[r2SCAN] (10-10) RhCo₂ surface (space group P-3m1), 8.9 Å thick: computed band gap = 0.00 eV
[r2SCAN+rVV10] (0 1 0) Ru₂CoNi₃Al₆ surface (space group Cmmm), 18.7 Å thick: computed band gap = 0.00 eV